Task: estimate the r²SCAN, at 300 K with vibrations result for Ca2OsH6 [Fm-3m].
Answer: r2SCAN volume at room temperature including vibrational effects 10.79 Å^3/atom